Simulation summary

Q: What does PBEsol on HSE06 bands + SOC give for holes in chalcopyrite copper aluminum selenide?
A: The 300 K drift mobility is 110 cm²/(V s), the weighted mobility μw at room temperature is 76 cm²/(V s), the diffusion coefficient D at room temperature is 2.8 cm²/s, the transport lifetime τtr at room temperature is 53 fs, the acoustic-mode share of the electrical resistance to the nearest 5 per cent is 0.00 and the conductivity mass (300 K) is 0.83 mₑ.